r2SCAN predicts that Cd3Er (space group Cmcm) has an interband ε2 (0.5 eV) of 62, an interband ε2 (0.75 eV) of 46, an interband ε2 (1 eV) of 32, an interband ε2 (1.25 eV) of 30, an interband ε2 (1.5 eV) of 24 and an interband ε2 (2 eV) of 15. r2SCAN gives Ba2InAl (space group Amm2) an interband ε2 (0.5 eV) of 40, an interband ε2 (0.75 eV) of 33, an interband ε2 (1 eV) of 19, an interband ε2 (1.25 eV) of 17, an interband ε2 (1.5 eV) of 20 and an interband ε2 (2 eV) of 12. r²SCAN+U gives Ni7YO12 (space group Im-3) an interband ε2 (3 eV) of 5.4 and an interband ε2 (5 eV) of 5.7. r2SCAN predicts that Sc4GeSbTe2 (space group P2/m) has an interband ε2 (3 eV) of 11 and an interband ε2 (5 eV) of 7.5. r2SCAN predicts that In4Ca2SrBa (space group R-3m) has an interband ε2 (3 eV) of 5.8 and an interband ε2 (5 eV) of 4.4. r2SCAN predicts that Ga4In2Ca3 (space group C2/m) has an interband ε2 (0.5 eV) of 34, an interband ε2 (0.75 eV) of 22, an interband ε2 (1 eV) of 19, an interband ε2 (1.25 eV) of 24, an interband ε2 (1.5 eV) of 26 and an interband ε2 (2 eV) of 27. r2SCAN gives Pd5Sb2 (space group C2/m) an interband ε2 (3 eV) of 9.5 and an interband ε2 (5 eV) of 6.0. r2SCAN predicts that Zn2Au2Mg3P4 (space group P-3m1) has an interband ε2 (3 eV) of 15 and an interband ε2 (5 eV) of 12. r2SCAN gives NiMnSrP2 (space group I-4m2) an interband ε2 (0.5 eV) of 20, an interband ε2 (0.75 eV) of 19, an interband ε2 (1 eV) of 16, an interband ε2 (1.25 eV) of 11, an interband ε2 (1.5 eV) of 10 and an interband ε2 (2 eV) of 10. r2SCAN gives RuTa (space group P4/mmm) an interband ε2 (3 eV) of 26 and an interband ε2 (5 eV) of 16. r2SCAN predicts that IrGe2 (space group C2/m) has an interband ε2 (0.5 eV) of 22, an interband ε2 (0.75 eV) of 13, an interband ε2 (1 eV) of 14, an interband ε2 (1.25 eV) of 15, an interband ε2 (1.5 eV) of 14 and an interband ε2 (2 eV) of 16. r2SCAN predicts that W2As3 (space group P2_1/m) has an interband ε2 (0.5 eV) of 38, an interband ε2 (0.75 eV) of 38, an interband ε2 (1 eV) of 28, an interband ε2 (1.25 eV) of 22, an interband ε2 (1.5 eV) of 17 and an interband ε2 (2 eV) of 17.